{"compound": "tetragonal Mg6AuZn", "space_group": "I4/mmm", "system": "(100) facet, 4.6 Å film", "method": "vdW-DF-C09", "work function φ [eV]": 3.31}
{"compound": "Nb5VRu6", "space_group": "Immm", "method": "DFT-r2SCAN", "compression modulus [GPa]": 250}
{"compound": "trigonal Nb2C", "space_group": "P-3m1", "system": "at 300 K", "method": "DFT-r2SCAN", "frequency at 50% cumulative lattice thermal conductivity [cm^-1]": 165, "frequency at 90% cumulative lattice thermal conductivity [cm^-1]": 222}
{"compound": "tetragonal YRu2Ge2", "space_group": "I4/mmm", "method": "DFT-r2SCAN", "TCR at 300 K [% per K]": 0.36, "resistivity ρ at T = 77 K [μΩ·cm]": 3.4, "ρ_wire (8 nm, 300 K, best of three axes) [μΩ·cm]": 25, "current-weighted average electron MFP ⟨ℓ⟩ at 300 K [nm]": 7.9, "Drude lifetime τ_D at T = 300 K [fs]": 13, "electronic thermal conductivity κ_e at 300 K estimated using the Wiedemann-Franz law [W/m·K]": 36}
{"compound": "tetragonal ZnIn2Ga8", "space_group": "P4/mmm", "method": "DFT-r2SCAN", "Zn-site V_zz [×10²¹ V/m²]": -0.91, "asymmetry parameter of the electric field gradient at Zn": 0.00, "Zn NQCC (absolute value) [MHz]": 2.68, "highest zero-field quadrupole resonance frequency of the Zn nuclei [MHz]": 0.803, "In-site V_zz [×10²¹ V/m²]": 0.36, "asymmetry parameter of the electric field gradient at In": 0.00}
{"compound": "tetragonal InGaAs2(112) [zincblende (110)] covered by tetragonal CdSnAs2(110), coincidence cell 3", "method": "r²SCAN+rVV10 with HSE06 band edges", "remark": "not checked against measurements", "valence band discontinuity ΔE_v (positive if higher in CdSnAs2) [eV]": 0.00, "conduction band discontinuity ΔE_c (positive if higher in CdSnAs2) [eV]": -0.37}
{"compound": "B1 MgO(100)/cubic TaN(100) interface, which rearranged", "method": "r²SCAN+rVV10", "remark": "an idealized interface; this method failed its lab check", "frozen-ion inverse interfacial capacitance [m²/F]": 1.5, "EOT increase with ions held fixed [angstrom]": 0.5}
{"compound": "ZnNiMnO4", "space_group": "P4122", "method": "r²SCAN+U shifted to the HSE06 gap", "computed blueshift of the absorption onset from the bandgap [eV]": 0.63, "threshold energy for direct absorption of 10 per micrometer [eV]": 3.42, "coefficient of direct absorption for 589 nm light [per μm]": 0.00, "theoretical maximum power conversion efficiency of a 0.5 μm thick solar cell from direct absorption [%]": 3.0}
{"compound": "monoclinic SrV2O5", "space_group": "P21/m", "system": "neutral vacancy on the O sublattice (v_O) (next to 3 V), 32-atom cell", "method": "TASK", "total magnetic moment per cell [μ_B]": 0.000, "maximum spin magnetic moment on a single atom [μ_B]": 1.144}
{"compound": "orthorhombic SrYCuSe3", "space_group": "Cmcm", "method": "r²SCAN shifted to the HSE06 gap", "refractive index n along [100] at λ = 589 nm": 2.78, "real part of the refractive index for E ∥ b at 589 nm": 2.69, "refractive index at 589 nm for light polarized along c": 2.77}
{"compound": "monoclinic LiAg2CeCl8", "space_group": "P2/m", "method": "DFT-HSE06", "size of the largest magnetic moment inside any silver atomic sphere [μ_B]": 0.21, "size of the largest magnetic moment inside any chlorine atomic sphere [μ_B]": 0.16}
{"compound": "antiferroelectric PbZrO3(001)/rhombohedral BaTiO3(11-20) interface", "method": "r²SCAN+rVV10", "ideal work of separation [J/m2]": 1.21, "shortest distance across the interface [angstrom]": 2.10, "interface dipole [eV]": 0.663}
{"compound": "monoclinic Sr3Sn2VO9", "space_group": "C2/m", "method": "r²SCAN+U", "V–O nearest-neighbor distance [angstrom]": 1.85, "Sn–O nearest-neighbor distance [angstrom]": 2.02, "Sr–O nearest-neighbor distance [angstrom]": 2.67}
{"compound": "monoclinic Si2SeS3", "space_group": "Cm", "system": "Se-site F (F_Se)", "method": "r²SCAN+rVV10 with HSE06 band edges", "unpaired electron count at charge +1": 0.00, "unpaired electron count at charge 0": 1, "unpaired electron count at charge -1": 0.00}
{"compound": "ε-VO(PO4)", "space_group": "Cc", "method": "DFT-r2SCAN", "remark": "signs depend on the cell's orientation", "lattice contribution to the linear electro-optic coefficient r33 [pm/V]": 6.41, "lattice contribution to the linear electro-optic coefficient r11 [pm/V]": 3.90, "lattice contribution to the linear electro-optic coefficient r51 [pm/V]": 2.24, "lattice contribution to the linear electro-optic coefficient r42 [pm/V]": 1.97, "lattice contribution to the linear electro-optic coefficient r31 [pm/V]": -1.60, "lattice contribution to the linear electro-optic coefficient r62 [pm/V]": 0.90}
{"compound": "triclinic V4(P4O13)(PO4)(P2O7)", "space_group": "P-1", "method": "r²SCAN+U", "first-order pressure coefficient of the electronic gap [meV/GPa]": -30.9, "computed dE_g/d ln V [eV]": 2.94, "computed derivative of the smallest direct gap with respect to ln V [eV]": 2.97, "d ln M/d ln V": 0.09, "bulk modulus B [GPa]": 95.3}
{"compound": "hexagonal MoTe2", "space_group": "P-62c", "method": "r²SCAN+D4", "interlayer sliding barrier [meV/Å^2]": 0.23, "interlayer sliding barrier (at the harder gap if there are two) [meV/Å^2]": 0.23}
{"compound": "rhombohedral Ge6SiC", "space_group": "R3m", "system": "-1% uniaxial strain along [0001]", "method": "optB86b-vdW", "average DOS within approximately ±0.2 eV of the Fermi level [states/eV per atom]": 0.069}
{"compound": "orthorhombic K2Li4SbAs", "space_group": "Pmm2", "system": "+2.25% biaxial strain in the (001) plane", "method": "DFT-PBEsol", "volume per atom [Å^3/atom]": 25.6}
{"compound": "hexagonal MgB2(0001)/orthorhombic InGaN2(100) [wurtzite (11-20)] interface", "method": "r²SCAN+rVV10 with HSE06 band edges", "remark": "this method failed a lab check: a barrier's change between two metals on one substrate", "electron barrier height [eV]": -0.50, "hole barrier height [eV]": 2.09}
{"compound": "rhombohedral YNi4CuSn2", "space_group": "R-3m", "method": "DFT-r2SCAN", "remark": "metallic, and in good metals electrons carry most of the heat", "B/G": 3.14, "longitudinal sound velocity [km/s]": 4.54, "v_t [km/s]": 2.14, "average elastic wave velocity v_m [km/s]": 2.41, "θ_D [K]": 288, "κ_ph,min [W/m·K]": 0.79}
{"compound": "orthorhombic IrAu2Zn3", "space_group": "Cmmm", "method": "DFT-r2SCAN", "colour parameter L*": 81, "color coordinate a*": 1, "CIELAB b*": 9, "C* (CIELAB color)": 9}
{"compound": "orthorhombic MgSnAsP", "space_group": "I212121", "system": "vacancy on the As sublattice (V_As)", "method": "r²SCAN+rVV10 with HSE06 band edges", "PL FWHM (300 K, hole capture, initial charge -1) [eV]": 0.28}
{"compound": "orthorhombic CsTaB2O6", "space_group": "Pmn21", "system": "B-site Be (Be_B)", "method": "r²SCAN with HSE06 band edges", "remark": "further charges may be stable", "zero-phonon line (ZPL) for electron capture at q = 0 [eV]": 3.52, "Franck–Condon relaxation energy on electron trapping by the 0 charge state [eV]": 1.59, "mean phonon energy ħω for electron capture at q = 0 [meV]": 65, "classical activation energy for non-radiative electron capture by a centre of charge 0 [eV]": 0.59, "vertical emission energy for radiative electron capture by the 0 state [eV]": 1.93, "300 K emission peak width (FWHM) for capture of a CBM electron by the 0 charge state [eV]": 0.82}